{"compound": "monoclinic Sb1 Sc1 Se3", "space_group": "P21/m", "system": "F replacing Se, Wyckoff position 2e at (0.09, 0.25, 0.83)", "method": "r²SCAN+rVV10 with HSE06 band edges", "(+1/0) CTL above the VBM [eV]": 0.43, "(+1/0) CTL below the CBM [eV]": 0.70, "(0/-1) CTL above the VBM [eV]": 1.03, "(0/-1) CTL below the CBM [eV]": 0.10}
{"compound": "rhombohedral As2 Cd1 Na4", "space_group": "R-3m", "system": "+2.4% isotropic strain within the (0001) plane", "method": "evGW0@r²SCAN", "computed band gap [eV]": 1.37}
{"compound": "monoclinic Na2 S3 Se1 Si1 Sr1", "space_group": "Cm", "method": "r²SCAN", "static dielectric constant": 10.4}
{"compound": "Ir(111)/Al2O3(11−20) (corundum type)", "method": "r²SCAN+rVV10", "remark": "this method failed a lab check: a work of adhesion's change between two substrates", "ideal work of separation (W_sep) [J/m^2]": 1.38, "work of adhesion (lesser of the work of separation and twice the metal surface energy) [J/m^2]": 1.38, "contact angle [degrees]": 122}
{"compound": "rhombohedral Bi1 K1 Se2", "space_group": "R3m", "system": "at a pressure of 1.5 GPa", "method": "PBEsol", "remark": "without LO-TO splitting", "top zone-centre optical mode [1/cm]": 166}
{"compound": "orthorhombic Al4 Mg1 Ru1", "space_group": "Pmma", "method": "r²SCAN", "cell volume per atom [A^3/atom]": 16.3}
{"compound": "tetragonal Ac1 K2 O7 Ru2", "space_group": "I4/mmm", "method": "r²SCAN", "N(E_F) with SOC [per eV per atom]": 0.11}
{"compound": "Y2Ge2O7", "space_group": "P43212", "method": "r²SCAN", "specific heat (300 K) [J g⁻¹ K⁻¹]": 0.474}
{"compound": "V5CrFe4", "space_group": "P4/mmm", "method": "SevenNet-l3i5 (machine-learned potential)", "elastic constant C44 [GPa]": 33.71, "ν_H": 0.423, "polycrystalline longitudinal sound velocity [km/s]": 6.289, "isotropic aggregate V_S [km/s]": 2.293, "θ_D from elastic constants [K]": 335.6}
{"compound": "monoclinic Al2 Cl8 Ti1", "space_group": "P21/c", "method": "r²SCAN+U+rVV10", "m_e* (DOS) [m0]": 17, "conduction-band effective DOS at room temperature [per cm³]": 1.7e+21, "energy separation to the next conduction band of the same spin [eV]": 0.00, "effective hole mass for density of states calculations [m0]": 22, "effective DOS N_v (T = 300 K) [per cm³]": 2.5e+21, "separation of the two highest valence bands in the VBM spin channel [eV]": 0.00}
{"compound": "tetragonal La2 Si2 Sn1", "space_group": "P4/mbm", "method": "r²SCAN", "E_f [eV/atom]": -0.76}
{"compound": "trigonal O7 Si4 Te1", "space_group": "P-3", "method": "HSE06", "computed E_g (direct) [eV]": 4.72}
{"compound": "orthorhombic Rh1 Sr1 Zn2", "space_group": "Cmcm", "method": "r²SCAN", "B_0 [GPa]": 52}
{"compound": "rhombohedral Pd3 Pt1 Se8", "space_group": "R-3m", "method": "r²SCAN+rVV10", "unscreened free-electron (Drude) plasma energy [eV]": 1.52, "lowest plasmon frequency [eV]": 19.64, "solar absorptance of an opaque sample [%]": 49, "fraction of daylight transmitted by a 10-nm-thick film [%]": 20, "hyperbolic window width [eV]": 0.00, "average interband contribution to Im(ε) in the 800–2500 nm range": 15}
{"compound": "SrCeInBr6", "space_group": "P-31c", "method": "r²SCAN+U", "net magnetization [Bohr magnetons per atom]": 0.11}
{"compound": "ternary skutterudite Rh2Ge3Se3", "space_group": "R-3", "system": "(01-12) surface, ending in Ge over Ge2Se2, from the bulk band edges", "method": "HSE06", "surface electron affinity χ [eV]": 3.69}
{"compound": "C7H5MgNO5", "space_group": "P21/c", "method": "r²SCAN with spin–orbit coupling", "valence-band spin splitting Δ_v [meV]": 0.00, "valence-band spin-splitting coefficient α [eV Å]": 0.00, "conduction-band spin splitting [meV]": 0.00, "spin-splitting coefficient α_CB [eV Å]": 0.00}
{"compound": "Zr4CuP", "space_group": "P4/mcc", "method": "r²SCAN", "ħω_p [eV]": 3.00, "root-mean-square Fermi velocity [×10⁵ m/s]": 2.94, "ρ·λ [×10⁻¹⁶ Ω m²]": 18.0, "minimum plasma energy ħω_p [eV]": 2.56, "ω_p,max [eV]": 3.73, "ρλ along the most favorable axis [×10⁻¹⁶ Ω m²]": 13.1}
{"compound": "monoclinic Na5 P3 Sn1", "space_group": "P21/c", "method": "r²SCAN", "m_e* (DOS) [m0]": 2.3, "conduction-band effective DOS at room temperature [per cm³]": 8.8e+19, "energy of the next conduction band above the lowest one [eV]": 0.00, "effective mass (holes) [m0]": 1.2, "effective hole mass for density of states calculations [m0]": 1.7, "effective DOS N_v (T = 300 K) [per cm³]": 5.8e+19}
{"compound": "Ruddlesden-Popper K3Mn2F7", "method": "r²SCAN+U", "max. atomic moment [μ_B]": 4.22, "saturation magnetization [T]": 0.00, "energy change from FM to the most stable non-FM ordering [meV per magnetic atom]": -28}
{"compound": "hexagonal Ce1 Ni1 P1", "space_group": "P63/mmc", "method": "r²SCAN", "computed band gap [eV]": 0.00}
{"compound": "trigonal ordered Sc0.5In0.5N", "space_group": "P3m1", "system": "-4.5% strain along [1-100], no Poisson relaxation", "method": "AM05", "energy relative to the unstrained structure [meV per atom]": 22.14, "uniaxial normal stress (compression negative) [GPa]": -10.46}
{"compound": "hexagonal Au1 Mg3 Pd2 Y3(10-10)", "space_group": "P-62m", "system": "d_slab = 12.9 Å", "method": "r²SCAN", "mean distance to the closest neighbouring atom [Å]": 2.819, "slab thickness d between the centres of the outermost atoms [Å]": 11.48, "shortest interatomic distance d_min [Å]": 2.710}
{"compound": "rhombohedral As3 Se4", "space_group": "R-3m", "method": "r²SCAN+rVV10", "E_f [eV/atom]": 0.00}